Q: What does r2SCAN give for SrPd3AgAu (P-6m2)?
A: The ρλ along the worst axis is 21.0 ×10⁻¹⁶ Ω m².

Q: What does r2SCAN give for Mg5In6 (P-1)?
A: The mean Mg Bader volume is 8.2 Å^3 and the mean In Bader volume is 37.1 Å^3.

Q: What does r2SCAN give for La2Au3Sn (Pmm2)?
A: The interband ε2 at 3 eV is 9.3 and the interband ε2 at 5 eV is 7.1.

Q: What does r2SCAN give for Sr2Mg(OH)6 (P21/c)?
A: The E_hull is 0.0 meV per atom, the cohesive energy of the solid is 4.37 eV atom⁻¹ and the volumetric mass density is 3.50 g/cm3.

Task: estimate the r2SCAN result for La2PtCu3Al4 (P-4m2).
Answer: La 5d orbital occupancy per atom 2.3, DOS-weighted average of E − EF over occupied La 5d states -2.22 eV, La 4f orbital occupancy per atom 0.1, DOS-weighted average of E − EF over occupied La 4f states -1.81 eV, Pt 5d orbital occupancy per atom 9.0 and DOS-weighted average of E − EF over occupied Pt 5d states -3.75 eV

Task: estimate the LDA result for Zr6PdSe2 (P-62m) (15 GPa).
Answer: density of states N(E) averaged over approximately EF ± 0.2 eV 0.562 states/eV per atom

Q: What does r2SCAN give for PdAu4In (C2/m)?
A: The unsigned quadrupole coupling constant (QCC) of In is 76.8 MHz and the highest In NQR frequency is 12.8 MHz.

Q: What does r2SCAN give for Y2Pt3AuSn4 (P-4m2)?
A: The mean ε2 over 800–2500 nm (interband only, no Drude term) is 22.

Q: What does r2SCAN with spin–orbit coupling give for electron transport in CdAlAsSe (R3m)?
A: The thermopower S with 1e+18 carriers/cm³ at 900 K is -376 μV K⁻¹, the thermopower S with 1e+19 carriers/cm³ at 900 K is -191 μV K⁻¹ and the thermopower S with 1e+20 carriers/cm³ at 900 K is -76 μV K⁻¹.

Q: What does r2SCAN give for CaSnF6 (R-3)?
A: The Pugh's ratio B/G is 0.52, the vl is 2.72 km/s, the transverse speed of sound is 2.00 km/s, the average sound velocity is 2.15 km/s, the Debye temperature θD is 249 K and the amorphous limit of the lattice thermal conductivity is 0.56 W m⁻¹ K⁻¹.

Task: estimate the r2SCAN+rVV10 result for InZrS2 (R-3m).
Answer: real part of the dielectric function at 633 nm 3.3 and Im(ε) at 633 nm 3.2

Task: estimate the r2SCAN result for Ba3YPtRuO9 (C2/m) (at 300 K).
Answer: phonon frequency below which 50% of the heat is carried for a grain size of 100 nm 59 cm⁻¹ and phonon frequency below which 90% of the heat is carried for a grain size of 100 nm 235 cm⁻¹